{"formula": "rubidium cadmium tin bromide (Rb2CdSnBr6)", "sg": "P4/mmm, No. 123", "xc": "DFT-PBE", "cell volume [Å³]": 376.5, "number of atoms in the cell": 10, "volume per atom [Å³]": 37.65}
{"formula": "Fe2Al3", "sg": "P-3m1", "xc": "DFT-PBEsol", "remark": "not the ground state", "conventional cell volume (5 atoms) [Å³]": 70.55, "volume per atom [Å³]": 14.11}
{"formula": "FeIn2Se4 (iron indium selenide)", "sg": "I-42m, No. 121", "xc": "r2SCAN+rVV10", "cell volume V (14 atoms) [Å³]": 380.7}
{"formula": "wurtzite GaSb", "sg": "P63mc", "xc": "PW91", "conventional cell volume (Z = 2) [Å³]": 121.3}
{"formula": "Na5V2N5", "sg": "C2/m", "xc": "DFT-r2SCAN", "unit-cell volume (Z = 2) [Å³]": 298.8, "volume per atom [Å³]": 12.45}
{"formula": "LiMg2Ni2Sb2", "sg": "R3m", "xc": "DFT-r2SCAN", "volume of the conventional unit cell (hexagonal axes, Z = 3) [Å³]": 384.5}
{"formula": "Fe2CoNi", "sg": "P2/m", "xc": "DFT (LDA)", "unit cell volume (4 atoms) [Å³]": 40.60, "volume per atom [Å³]": 10.15}
{"formula": "Tm2Sn2O7 (thulium stannate)", "sg": "Fd-3m, No. 227", "xc": "DFT-r2SCAN", "unit cell volume [Å³]": 1092, "number of atoms in the cell": 88}
{"formula": "ZnTe (zinc telluride)", "xc": "PBE+SOC", "volume of the conventional unit cell (Z = 4) [Å³]": 242.5}
{"formula": "Nb-Ga compound Nb5Ga4", "sg": "P63/mcm, No. 193", "xc": "DFT-r2SCAN", "unit cell volume (Z = 2) [Å³]": 298.3}
{"formula": "L10 PdAu", "sg": "P4/mmm, No. 123", "xc": "PET-OMAD-S (machine-learned potential)", "volume of the unit cell [Å³]": 31.36, "number of atoms in the cell": 2}
{"formula": "cesium iron hafnium fluoride (Cs2Fe3HfF12)", "sg": "C2/m, No. 12", "xc": "PBE+U", "unit cell volume [Å³]": 657.0, "number of atoms in the cell": 36}